Calculated properties

crystal & functional & result \\
\hline
I4/mcm Mo2B(211) on Pm-3m BaZrO3(100) & r²SCAN+rVV10 & minimum distance across the interface d$_{min}$ 2.14 Å; interface dipole potential step ΔV 1.75 eV \\
hexagonal PdTe(10$\bar{1}$0) deposited on orthorhombic SrY$_2$O$_4$(001) & r²SCAN+rVV10 & minimum distance across the interface d$_{min}$ 2.08 Å; interface dipole potential step ΔV 1.19 eV \\
orthorhombic CoGe$_2$(111) deposited on tetragonal CuBSe$_2$(101) & r²SCAN+rVV10 & minimum distance across the interface d$_{min}$ 2.34 Å; interface dipole potential step ΔV 0.352 eV \\
cubic CoSi$_2$(111) deposited on tetragonal HfSiO$_4$(101) & r²SCAN+rVV10 & minimum distance across the interface d$_{min}$ 1.80 Å; interface dipole potential step ΔV 1.36 eV \\
Fm-3m Rh(100) on Fm-3m TmN(100) & r²SCAN+rVV10 & minimum distance across the interface d$_{min}$ 2.19 Å; interface dipole potential step ΔV 1.90 eV \\
cubic Mg$_3$NF$_3$(100) deposited on cubic Si(100) & r²SCAN+rVV10 & minimum distance across the interface d$_{min}$ 1.82 Å; interface dipole potential step ΔV -2.18 eV \\
tetragonal CuMnAs(001) deposited on cubic LiAlGe(100) & r²SCAN+rVV10 & minimum distance across the interface d$_{min}$ 2.36 Å; interface dipole potential step ΔV 0.775 eV \\
cubic PtAs$_2$(100) deposited on tetragonal PbTiO$_3$(210) & r²SCAN+rVV10 & minimum distance across the interface d$_{min}$ 1.81 Å \\
Pnnm Pd2B(101) on Pnnm FeAs2(010) & r²SCAN+rVV10 & minimum distance across the interface d$_{min}$ 2.54 Å; interface dipole potential step ΔV 0.263 eV \\
cubic Ta(110) deposited on monoclinic MgWO$_4$(010) & r²SCAN+rVV10 & minimum distance across the interface d$_{min}$ 2.15 Å; interface dipole potential step ΔV 1.35 eV \\
W(110) [Im$\bar{3}$m] deposited on orthorhombic ScAlN$_2$(110) [wurtzite (10-10)] & r²SCAN+rVV10 & minimum distance across the interface d$_{min}$ 1.97 Å; interface dipole potential step ΔV 2.01 eV \\
monoclinic ZrTe$_3$(001) deposited on tetragonal Ba$_2$CaWO$_6$(110) & r²SCAN+rVV10 & minimum distance across the interface d$_{min}$ 2.23 Å; interface dipole potential step ΔV 1.72 eV \\
cubic HfRu(110) deposited on tetragonal SrAu$_2$O$_4$(112) & r²SCAN+rVV10 & minimum distance across the interface d$_{min}$ 1.91 Å; interface dipole potential step ΔV -2.06 eV \\
cubic Co$_2$FeSi(110) deposited on rhombohedral BiFeO$_3$(11$\bar{2}$0) & r²SCAN+rVV10 & minimum distance across the interface d$_{min}$ 1.85 Å; interface dipole potential step ΔV -0.24 eV \\
orthorhombic Hf$_3$AlN(021) deposited on monoclinic Lu$_2$Si$_2$O$_7$(110) & r²SCAN+rVV10 & minimum distance across the interface d$_{min}$ 2.16 Å; interface dipole potential step ΔV 1.18 eV \\
hexagonal YSi$_2$(10$\bar{1}$1) deposited on orthorhombic Ca$_3$Ti$_2$O$_7$(110) & r²SCAN+rVV10 & minimum distance across the interface d$_{min}$ 2.17 Å; interface dipole potential step ΔV 1.02 eV \\
monoclinic TaON(100) deposited on SiO$_2$(001) [P4$_1$2$_1$2] & r²SCAN+rVV10 & minimum distance across the interface d$_{min}$ 1.65 Å; interface dipole potential step ΔV -1.30 eV \\
C2/m TaAs2(20-1) on Fm-3m Li2S(111) & r²SCAN+rVV10 & minimum distance across the interface d$_{min}$ 2.60 Å; interface dipole potential step ΔV 0.93 eV \\
orthorhombic CrB$_4$(100) deposited on orthorhombic Zn$_2$SnO$_4$(001) [spinel (100)] & r²SCAN+rVV10 & minimum distance across the interface d$_{min}$ 1.79 Å; interface dipole potential step ΔV -0.297 eV \\
cubic NiAl(110) deposited on orthorhombic ZrO$_2$(110) & r²SCAN+rVV10 & minimum distance across the interface d$_{min}$ 1.81 Å; interface dipole potential step ΔV 1.70 eV \\
tetragonal MoSi$_2$(101) deposited on rhombohedral Sb$_2$Te$_3$(0001) & r²SCAN+rVV10 & minimum distance across the interface d$_{min}$ 2.54 Å; interface dipole potential step ΔV 0.65 eV \\
cubic MgSe(100) deposited on cubic Si(111), coincidence cell 3 & r²SCAN+rVV10 & minimum distance across the interface d$_{min}$ 2.44 Å \\
orthorhombic AuSn$_4$(010) deposited on cubic Mg$_2$Ge(110) & r²SCAN+rVV10 & minimum distance across the interface d$_{min}$ 2.60 Å; interface dipole potential step ΔV 0.445 eV \\
orthorhombic ZrSi$_2$(010) deposited on tetragonal Ba$_3$In$_2$O$_6$(001) & r²SCAN+rVV10 & minimum distance across the interface d$_{min}$ 1.88 Å \\
cubic V$_3$Ge(100) deposited on hexagonal LaBr$_3$(11$\bar{2}$0) & r²SCAN+rVV10 & minimum distance across the interface d$_{min}$ 2.43 Å; interface dipole potential step ΔV -0.22 eV \\
cubic TiN(100) deposited on orthorhombic La$_4$O$_4$Se$_3$(100) & r²SCAN+rVV10 & minimum distance across the interface d$_{min}$ 1.93 Å; interface dipole potential step ΔV -0.587 eV \\
cubic TmAu(100) deposited on TiO$_2$(100) [P4$_2$/mnm] & r²SCAN+rVV10 & minimum distance across the interface d$_{min}$ 2.09 Å; interface dipole potential step ΔV -1.67 eV \\
cubic PdCu$_3$(100) deposited on monoclinic BiVO$_4$(010) & r²SCAN+rVV10 & minimum distance across the interface d$_{min}$ 1.96 Å; interface dipole potential step ΔV -0.427 eV \\
orthorhombic Ta$_5$B$_6$(010) deposited on orthorhombic W$_2$C(010) & r²SCAN+rVV10 & minimum distance across the interface d$_{min}$ 1.62 Å \\
Pm-3m ZrRu(100) on Fd-3m Ca2Ta2O7(100) & r²SCAN+rVV10 & minimum distance across the interface d$_{min}$ 2.03 Å; interface dipole potential step ΔV 0.62 eV \\
cubic CoSi$_2$(111) deposited on tetragonal LuPO$_4$(110) & r²SCAN+rVV10 & minimum distance across the interface d$_{min}$ 1.82 Å; interface dipole potential step ΔV 0.81 eV \\
cubic TiN(100) deposited on rhombohedral NaNO$_3$(11$\bar{2}$0) & r²SCAN+rVV10 & minimum distance across the interface d$_{min}$ 1.70 Å; interface dipole potential step ΔV -0.852 eV \\